Calculated properties

crystal & space group & theory & remark & result \\
\hline
Pr2NCl3 & Ibam, no. 72 & r²SCAN & has imaginary modes & phonon ω_min (imaginary modes negative) -36 cm⁻¹; ω_max 618 cm⁻¹ \\
SrTa2N4 & Cmcm, no. 63 & r²SCAN & has imaginary modes & phonon ω_min (imaginary modes negative) -197 cm⁻¹; ω_max 880 cm⁻¹; maximum longitudinal phonon frequency at the Gamma point 880 cm⁻¹ \\
Mo3Se4S2 & P3m1, no. 156 & r2SCAN+rVV10 & has imaginary modes & phonon ω_min (imaginary modes negative) -11 cm⁻¹; ω_max 458 cm⁻¹; maximum longitudinal phonon frequency at the Gamma point 458 cm⁻¹ \\
AgNb(PO4)2 & C2/m & r²SCAN & has imaginary modes & phonon ω_min (imaginary modes negative) -43 cm⁻¹; ω_max 1272 cm⁻¹; maximum longitudinal phonon frequency at the Gamma point 1272 cm⁻¹ \\
AlTiVO6 & P42nm, no. 102 & r²SCAN & has imaginary modes & phonon ω_min (imaginary modes negative) -196 cm⁻¹; ω_max 839 cm⁻¹ \\
Bi4SiTe7 & P-3m1 & r2SCAN+rVV10 & has imaginary modes & phonon ω_min (imaginary modes negative) -25 cm⁻¹; ω_max 226 cm⁻¹; maximum longitudinal phonon frequency at the Gamma point 226 cm⁻¹ \\
BaYAgSeS2 & Cmcm, no. 63 & r2SCAN+rVV10 & has imaginary modes & phonon ω_min (imaginary modes negative) -17 cm⁻¹; ω_max 285 cm⁻¹; maximum longitudinal phonon frequency at the Gamma point 284 cm⁻¹ \\
Ba2AlTaS6 & R-3m, no. 166 & r²SCAN & has imaginary modes & phonon ω_min (imaginary modes negative) -64 cm⁻¹; ω_max 446 cm⁻¹ \\
Sn2SiF8 & C2/m, no. 12 & r2SCAN+rVV10 & has imaginary modes & phonon ω_min (imaginary modes negative) -41 cm⁻¹; ω_max 802 cm⁻¹; maximum longitudinal phonon frequency at the Gamma point 802 cm⁻¹ \\
SiOF2 & Pnna, no. 52 & r2SCAN+rVV10 & has imaginary modes & phonon ω_min (imaginary modes negative) -24 cm⁻¹; ω_max 1178 cm⁻¹ \\
SnAsSe3 & P63mc, no. 186 & r2SCAN+rVV10 & has imaginary modes & phonon ω_min (imaginary modes negative) -79 cm⁻¹; ω_max 227 cm⁻¹ \\
ordered Sr3As0.5P1.5 & P21/c, no. 14 & r2SCAN+rVV10 & has imaginary modes & phonon ω_min (imaginary modes negative) -35 cm⁻¹; ω_max 300 cm⁻¹; maximum longitudinal phonon frequency at the Gamma point 300 cm⁻¹ \\
K6Co2O5 & P42/mnm, no. 136 & r2SCAN+U & has imaginary modes & phonon ω_min (imaginary modes negative) -30 cm⁻¹; ω_max 671 cm⁻¹; maximum longitudinal phonon frequency at the Gamma point 669 cm⁻¹ \\
Ag2CuPSe4 & I-4, no. 82 & r²SCAN & has imaginary modes & phonon ω_min (imaginary modes negative) -12 cm⁻¹; ω_max 389 cm⁻¹; maximum longitudinal phonon frequency at the Gamma point 376 cm⁻¹ \\
Ag2MgNiF6 & Fm-3m, no. 225 & r2SCAN+U & has imaginary modes & phonon ω_min (imaginary modes negative) -123 cm⁻¹; ω_max 597 cm⁻¹; maximum longitudinal phonon frequency at the Gamma point 582 cm⁻¹ \\
TeS2O8 & C2/m, no. 12 & r2SCAN+rVV10 & has imaginary modes & phonon ω_min (imaginary modes negative) -150 cm⁻¹; ω_max 1364 cm⁻¹; maximum longitudinal phonon frequency at the Gamma point 1361 cm⁻¹ \\